Simulation summary

r²SCAN predicts that SrCa2Cu2N3 (I4/mmm) (remark: the magnetic order is undecided) has a maximum magnetic moment on an individual atom of 0.21 Bohr magnetons, a saturation magnetisation μ_0M_s of 0.00 T, an abs(P(E_F)) of 0.0 % and a ferromagnetic stabilization energy relative to the lowest competing magnetic order of -3.9 meV per magnetic atom.